[phonons alone in PBEsol, at 300 K] HfSiAs [P4/nmm]: electron mean free path at 300 K = 9.9 nm
[r2SCAN meta-GGA] EuHg [Pm3̄m, cubic]: maximum magnetic moment on an individual atom = 6.94 Bohr magnetons, saturation magnetic polarisation Js = 0.00 T, magnitude of the spin polarization at the Fermi level = 0.0 %, energy of the lowest non-ferromagnetic order relative to the ferromagnetic state = -41 meV per magnetic atom
[r2SCAN meta-GGA] LiCuAl₂Se₄ [Pc, monoclinic]: net spin moment = 0.00 Bohr magnetons per atom
[DFT (PBEsol)] C [Fd3̄m, cubic], biaxial ε∥ = -0.8%, (001) plane: frequency of the lowest Γ-point optical mode (negative values denote imaginary frequencies) = 1325 cm-1, mean κ_lat (T = 300 K) = 2545 W/mK, lattice contribution to the thermal conductivity normal to the c axis at 300 K = 2531 W/mK, phonon thermal conductivity along the c-axis at 300 K = 2572 W/mK, average κL at 300 K (isotopically pure) = 3483 W/mK; vs observed: unstrained C (diamond, Fd-3m): thermal conductivity 2000 W/(m K), thermal conductivity 2000 W/(m K) (type I)
[DFT (PBEsol)] K2Te [Fm-3m]: calculated VBM–CBM gap = 2.16 eV
[DFT-LDA] HfSeTe [R3m] (remark: doubtful): N(E) within ~0.2 eV of EF = 0.330 states/eV per atom
[r²SCAN+U+rVV10 fit to orders] MnCl₂ [I4̄2d, tetragonal]: spin-wave bandwidth from exchange constants fitted to magnetic orderings = 20 meV, Curie-Weiss temperature from energy mapping = -199 K, magnon velocity vm by energy-mapping analysis = 8.6 km/s; vs observed: MnCl2 (phase not stated): Curie-Weiss temperature -3.3 K (perpendicular component)
[RPBE] RuRh [R3̄m, rhombohedral]: atomic volume = 14.2 A^3/atom
[r²SCAN+U] Na₃CoF₆ [P1̄, triclinic]: net spin moment = 0.00 Bohr magnetons per atom
[r²SCAN0] BeZnS2 [P-4m2], +1% uniaxial strain along [100], other dimensions held: calculated direct gap Eg,dir = 5.100 eV
[DFT (PBEsol)] AsP, freestanding sheet: unit-cell edge length a = 4.411 Å, lattice parameter b = 10.54 Å, mean NN distance = 2.298 Å, out-of-plane distance between the outermost atoms = 2.387 Å
[r2SCAN meta-GGA] Mn6RhGa [P4/mmm]: theoretical density = 7.31 g/cm³, formation energy with respect to competing phases = 33 meV atom⁻¹, crystal binding energy relative to isolated atoms = 3.67 eV per atom, N(EF) = 0.54 per eV per atom
[the learned potential PET-OMATPES, at its own relaxed structure and not DFT's] Ag₂MnHfS₄ [Cm, monoclinic]: volume after relaxation with a machine learning potential = 20.56 A^3/atom, ML-potential energy of formation for structures optimised with the same potential = -0.985 eV per atom, MLIP energy above competing phases (MLIP-relaxed structures) = 10 meV atom⁻¹
[r²SCAN+rVV10] marcasite FeS₂: theoretical density = 4.97 g/cm³, formation energy with respect to competing phases = -141 meV atom⁻¹, crystal binding energy relative to isolated atoms = 4.26 eV per atom; vs observed: density 4.9 g/cm³ (marcasite, mineral specific gravity), cohesive energy 3.92 eV per atom (marcasite)
[r²SCAN+rVV10] Tl₂PdBr₅Cl [Cm, monoclinic]: theoretical density = 6.15 g/cm³, formation energy with respect to competing phases = 1 meV atom⁻¹, crystal binding energy relative to isolated atoms = 2.67 eV per atom
[DFT (PBEsol)] YAuGe [P6₃mc, hexagonal] (remark: doubtful): N(E) within ~0.2 eV of EF = 0.149 states/eV per atom